Calculations on rock salt yttrium arsenide (Fm-3m) with LDA yield a unit cell volume of 184.5 Å³ and a number of atoms in the cell of 8. With PBE, we obtain for Sc6AlN7 (C2/m) a unit cell volume of 311.0 Å³ and a number of atoms in the cell of 28. With PBEsol, we obtain for CsRb3Ag2PAs (Pm) a unit cell volume (8 atoms) of 255.9 Å³. With PBE, we obtain for SiGe (P63/mmc) a unit cell volume of 73.39 Å³ and a number of formula units Z of 2. With PET-OMat-S (machine-learned potential), we obtain for PbSn (R-3m) a unit cell volume (hexagonal axes, 6 atoms) of 180.8 Å³. With PBEsol, we obtain for HfSnGe2O8 (Imm2) a unit cell volume of 262.4 Å³ and a number of atoms in the cell of 24. Calculations on WCoP2 (P63/mmc) with r2SCAN yield a unit cell volume of 104.6 Å³, a number of atoms in the cell of 8 and a volume per atom of 13.07 Å³. Calculations on zinc blende gallium antimonide (F-43m) with r2SCAN yield a unit cell volume (Z = 4) of 230.5 Å³ and a volume per atom of 28.81 Å³. With PBEsol, we obtain for YNi2SiP (I4mm) a unit cell volume (Z = 2) of 140.3 Å³. With GFN1-xTB (tight binding), we obtain for NbTiSe4 (Cmmm) a unit cell volume (Z = 2) of 255.7 Å³. Calculations on CaTa4O8 (Cm) with r2SCAN yield a unit cell volume of 950.0 Å³, a number of formula units Z of 6 and a volume per atom of 12.18 Å³. Calculations on wurtzite boron phosphide with r2SCAN yield a unit cell volume (Z = 2) of 46.55 Å³.